First-principles data

Task: estimate the r2SCAN meta-GGA result for Ti₂FeIr₂CuAl₂ (P4̄m2).
Answer: unit cell volume 109.5 Å³ and number of formula units Z 1

Q: What does r2SCAN meta-GGA give for Sr2MgGa2 (P4/mbm)?
A: The unit cell volume is 294.4 Å³ and the number of atoms in the cell is 10.